1. Ti₃Ir [Fm3̄m]: RPA@PBEsol (remark: not the ground state; doubtful: it includes the strain energy of another functional's geometry) energy difference ΔE with respect to the Pm3̄n phase 36.03 meV/atom